First-principles data

When zinc-blende LiF (F-43m) is calculated with r²SCAN+rVV10, the conventional cell volume is 78.08 Å³, the number of atoms in the cell is 8 and the volume per atom is 9.760 Å³.
When wurtzite ZnTe is calculated with DFT-LDA, the volume of the unit cell (4 atoms) is 109.4 Å³.
We ran r²SCAN+U on Mn7SiO16 (Cmmm) and found that its cell volume (Z = 2) is 434.4 Å³.
When La2AgCuSi2 (P-6m2) is calculated with PBE+D3, the unit cell volume (6 atoms) is 133.4 Å³.
When In3GaBP5 (R3m) is calculated with GGA-PBEsol, the cell volume V (hexagonal axes, 30 atoms) is 645.2 Å³.
When CoInAlSe4 (I-4) is calculated with r²SCAN, the cell volume V (14 atoms) is 359.9 Å³ and the volume per atom is 25.71 Å³.
We ran PET-OMat-S (machine-learned potential) on Rh4SbAs (R-3m) and found that its volume of the unit cell (hexagonal axes, 18 atoms) is 307.0 Å³ and its volume per atom is 17.05 Å³.
When GdPd3 (Pm-3m) is calculated with AM05, the volume of the conventional unit cell (4 atoms) is 67.44 Å³.
We ran GGA-PBEsol on Sr4Sc4In3Ga (I4mm) and found that its cell volume is 726.6 Å³ and its number of formula units Z is 2.
We ran SevenNet-l3i5 (machine-learned potential) on InGaAlP3 (Imm2) and found that its volume of the conventional unit cell is 271.8 Å³ and its number of atoms in the cell is 12.
When YbIn3 (Pm-3m) is calculated with GGA-PBE, the unit cell volume (4 atoms) is 101.7 Å³.
We ran GGA-PBEsol on PrMnSi (P4/nmm) and found that its conventional cell volume (Z = 2) is 108.0 Å³.
We ran r²SCAN on Mg2Pd2In (R-3m) and found that its cell volume (hexagonal axes) is 259.6 Å³, its number of atoms in the cell is 15 and its volume per atom is 17.31 Å³.
When SiO2 (P6222) is calculated with SevenNet-0 (machine-learned potential), the unit cell volume (9 atoms) is 126.2 Å³.
We ran GGA-PBEsol on LaAu5F8 (I-4m2) and found that its unit cell volume is 531.9 Å³ and its number of formula units Z is 2.
When MgCl2 (Pnnm) is calculated with SCAN, the cell volume (6 atoms) is 127.6 Å³ and the volume per atom is 21.26 Å³.
We ran PET-OMat (a learned potential that was trained on PBE), at its own relaxed structure and not DFT's on δ-AuSn and found that its cell volume V (4 atoms) is 95.48 Å³.
We ran SevenNet-l3i5 (machine-learned potential) on AgCuIn (P3m1) and found that its unit cell volume is 105.3 Å³ and its number of atoms in the cell is 6.
We ran r²SCAN on LiAgAl2Se4 (I-4) and found that its unit cell volume is 382.1 Å³ and its number of formula units Z is 2.
When Na3VO4 (R3c) is calculated with r²SCAN, the cell volume V (hexagonal axes) is 666.2 Å³ and the number of formula units Z is 6.
When ordered Zr0.2Hf0.8N (I4/m) is calculated with MACE-MPA-0 (machine-learned potential), the cell volume V is 235.3 Å³ and the number of atoms in the cell is 20.
We ran GGA-PBEsol on Co9Ni2Ir (P-62m) and found that its volume of the unit cell is 129.2 Å³ and its number of formula units Z is 1.
When Mn4GaB4 (Immm) is calculated with r²SCAN, the unit cell volume is 167.2 Å³, the number of formula units Z is 2 and the volume per atom is 9.290 Å³.
We ran r²SCAN on BaPbAu2As2 (P-3m1) and found that its conventional cell volume (Z = 1) is 153.0 Å³.